DFT results

With r2SCAN+U+rVV10, we obtain for Cs3W2NCl10 (I4/mmm) a mh* (ab plane) of 36 m_0.
Calculations on C8H9N3O3 (P21) with r2SCAN+rVV10 yield a mh* (∥ b) of 2.3 m_0 and a mh* (∥ a) of 4.0 m_0.